Computed values

r²SCAN gives the (110) surface of Ba2CaFeO6 (space group Fm-3m) (11.5 Å film) a density of states within about 0.2 eV of the Fermi level of 0.327 states/eV per atom, a spin polarisation near the Fermi level of -99.71 % and a largest spin moment on one atom of 2.479 μB.

r²SCAN predicts that Mo2W (space group Fmmm) has a density of states within about 0.2 eV of the Fermi level of 0.529 states/eV per atom, a mean Fermi velocity of 7.440 10⁵ m/s, a shear modulus (Hill average) of 138.2 GPa, a Young's modulus (Hill average) of 357.5 GPa, a Poisson's ratio (Hill average) of 0.293 and a longitudinal speed of sound in a polycrystal of 5.992 km/s.